Calculated properties

tetragonal NiSi₃P₄ (I4̄2m) | r2SCAN | D_calc: 3.20 g/cm³ | decomposition energy (negative if stable): -14 meV/atom | atomization energy per atom: 4.32 eV atom⁻¹